When NaRh3B2 in P6/mmm is calculated with r²SCAN, the cell volume V is 76.38 Å³ and the number of formula units Z is 1.
When SrAuSnF7 in Pma2 is calculated with r²SCAN, the volume of the unit cell (60 atoms) is 906.6 Å³.
When Pd₃Se₂ in R32, rhombohedral is calculated with HSEsol, the volume of the conventional unit cell (hexagonal axes, Z = 3) is 271.9 Å³ and the volume per atom is 18.13 Å³.
When Y₄PbSb₃ in I4/mmm, tetragonal is calculated with r2SCAN+rVV10, the unit cell volume (16 atoms) is 476.5 Å³.
We ran SevenNet-0 (machine-learned potential) on NiCo₂CuAl₂ in P-4m2, tetragonal and found that its cell volume V is 171.3 Å³ and its number of atoms in the cell is 12.
We ran r²SCAN on ZrNi₂ZnSb₂ in R3m, rhombohedral and found that its unit cell volume (hexagonal axes, 18 atoms) is 328.0 Å³ and its volume per atom is 18.22 Å³.
When Y₄Te₃Se₄ in C2/m, monoclinic is calculated with r2SCAN+rVV10, the cell volume V (22 atoms) is 651.2 Å³.
We ran r²SCAN on Ca₂Rh₃CuSb₄ in P-4m2, tetragonal and found that its cell volume (10 atoms) is 214.0 Å³.